First-principles data

At the r2SCAN meta-GGA level, Ti5MnIr6 (Immm) shows an E_hull of 4 meV/atom, an E_coh of 6.68 eV atom⁻¹, a DOS(EF) of 0.54 per eV per atom, a bare linear specific-heat coefficient γb of 15.4 mJ/(mol K²), a density of 13.58 g/cm3 and a formation enthalpy with spin-orbit coupling of -0.885 eV atom⁻¹.

At the r2SCAN meta-GGA level, Sr2Cu2In (Immm) shows an E_hull of 51 meV/atom, an E_coh of 2.97 eV atom⁻¹, a DOS(EF) of 0.50 per eV per atom, a bare linear specific-heat coefficient γb of 5.85 mJ/(mol K²) and a density of 5.43 g/cm3.

According to r2SCAN meta-GGA, the Lu-Th-Pd compound LuThPd2 (No. 38) has an E_hull of 0.0 meV/atom, an E_coh of 5.49 eV atom⁻¹, a DOS(EF) of 0.76 per eV per atom, a bare linear specific-heat coefficient γb of 7.16 mJ/(mol K²), a density of 11.32 g/cm3 and a formation enthalpy with spin-orbit coupling of -0.878 eV atom⁻¹.

At the r²SCAN+rVV10 level, AuGeSb2 (I-42d) shows an E_hull of 130 meV/atom, an E_coh of 3.28 eV atom⁻¹, a DOS(EF) of 0.42 per eV per atom, a bare linear specific-heat coefficient γb of 3.96 mJ/(mol K²), a density of 7.37 g/cm3 and a formation enthalpy with spin-orbit coupling of 0.083 eV atom⁻¹.

According to r2SCAN meta-GGA, Ca2NiAsN (No. 123) has an E_hull of 73 meV/atom, an E_coh of 4.20 eV atom⁻¹, a DOS(EF) of 0.40 per eV per atom, a bare linear specific-heat coefficient γb of 4.75 mJ/(mol K²) and a density of 4.16 g/cm3.

At the r2SCAN meta-GGA level, Ca6ZnGa5 (Cmmm) shows an E_hull of 58 meV/atom, an E_coh of 2.79 eV atom⁻¹, a DOS(EF) of 0.45 per eV per atom, a bare linear specific-heat coefficient γb of 12.7 mJ/(mol K²) and a density of 3.73 g/cm3.

According to r2SCAN meta-GGA, the Mo-Al compound Mo5Al (No. 12) has an E_hull of 89 meV/atom, an E_coh of 5.37 eV atom⁻¹, a DOS(EF) of 0.53 per eV per atom, a bare linear specific-heat coefficient γb of 7.44 mJ/(mol K²) and a density of 9.07 g/cm3.

At the r2SCAN meta-GGA level, MgFe3Ru3P4 (magnesium iron ruthenium phosphide) (No. 187) shows an E_hull of 17 meV/atom, an E_coh of 4.90 eV atom⁻¹, a DOS(EF) of 0.40 per eV per atom, a bare linear specific-heat coefficient γb of 10.4 mJ/(mol K²) and a density of 7.17 g/cm3.

At the r2SCAN meta-GGA level, the Ca-Rh-In compound CaRh2In3 (No. 63) shows an E_hull of 49 meV/atom, an E_coh of 3.91 eV atom⁻¹, a DOS(EF) of 0.49 per eV per atom, a bare linear specific-heat coefficient γb of 6.90 mJ/(mol K²) and a density of 7.74 g/cm3.

At the r2SCAN meta-GGA level, LaAg3Zn2 (Cmcm) shows an E_hull of 37 meV/atom, an E_coh of 2.81 eV atom⁻¹, a DOS(EF) of 0.37 per eV per atom, a bare linear specific-heat coefficient γb of 5.22 mJ/(mol K²) and a density of 8.14 g/cm3.

According to r2SCAN meta-GGA, the Mn-Rh-Zn compound MnRh6Zn (No. 123) has an E_hull of 54 meV/atom, an E_coh of 4.85 eV atom⁻¹, a DOS(EF) of 1.03 per eV per atom, a bare linear specific-heat coefficient γb of 19.36 mJ/(mol K²) and a density of 11.21 g/cm3.

According to r2SCAN meta-GGA, the Sr-Pd-Ga compound SrPd2Ga (No. 166) has an E_hull of 4 meV/atom, an E_coh of 3.97 eV atom⁻¹, a DOS(EF) of 0.44 per eV per atom, a bare linear specific-heat coefficient γb of 4.12 mJ/(mol K²) and a density of 7.92 g/cm3.